First-principles data

Calculations on Cd2HgS2Se (Imm2) with PBEsol yield a lowest Γ-point phonon frequency excluding acoustic modes (imaginary reported as negative) of 26.51 1/cm, an orientation-averaged linear thermal expansion coefficient α_L(300 K) of 1.974 ppm/K, a Grüneisen γ(300 K) of 0.229, an isobaric heat capacity C_p at T = 300 K of 141.42 J/(mol K) and an entropy S at T = 298.15 K of 248.04 J/(mol K).
With r2SCAN, we obtain for CaPdSi (P21/c) an energy above the ground-state hull of 7 meV/atom, a cohesive energy of the solid of 4.44 eV per atom, a total density of states (TDOS) at E_F of 0.37 per eV per atom, a bare linear specific-heat coefficient γ_b of 2.64 mJ/(mol K²) and a density of 4.93 g/cm^3.
Calculations on glassy SiAsTeS (atomic ratio Si:As:Te:S = 26:14:48:12) with r²SCAN+rVV10 (remark: a learned potential made the glass) yield a lattice vibrational entropy at 300 K of 4.65 k_B per atom and a zero-point energy (ZPE) of 33.9 meV/atom.
With r2SCAN, we obtain for Cu4Ga3La2Pt (P-4m2) an energy above the ground-state hull of 86 meV/atom, a cohesive energy of the solid of 4.26 eV per atom, a total density of states (TDOS) at E_F of 0.54 per eV per atom, a bare linear specific-heat coefficient γ_b of 12.8 mJ/(mol K²), a density of 8.50 g/cm^3 and a spin-orbit-corrected formation energy per atom of -0.491 eV per atom.
With r2SCAN, we obtain for AuCaLaPd (Amm2) an energy above the ground-state hull of 3 meV/atom, a cohesive energy of the solid of 4.23 eV per atom, a total density of states (TDOS) at E_F of 0.64 per eV per atom, a bare linear specific-heat coefficient γ_b of 6.04 mJ/(mol K²), a density of 7.86 g/cm^3 and a spin-orbit-corrected formation energy per atom of -0.853 eV per atom.
With PBEsol+DMFT, we obtain for CuNi (Pmmn) a Sommerfeld coefficient γ of 9.962 mJ/(mol K²).
Calculations on Cu2LiP2Tb (P-3m1) with r2SCAN yield an energy above the ground-state hull of 0.0 meV/atom, a total density of states (TDOS) at E_F of 0.06 per eV per atom, a bare linear specific-heat coefficient γ_b of 0.78 mJ/(mol K²) and a density of 6.55 g/cm^3.
With r²SCAN+U, we obtain for Mo2O7Y2 (I41/a) an isochoric heat capacity C_V at T = 50 K of 31 J/(mol K), an isochoric heat capacity C_V at T = 100 K of 88 J/(mol K), an isochoric heat capacity C_V at T = 200 K of 172 J/(mol K), an isochoric heat capacity C_V at T = 298 K of 214 J/(mol K), an isochoric heat capacity C_V at T = 600 K of 256 J/(mol K) and an isochoric heat capacity C_V at T = 1000 K of 267 J/(mol K).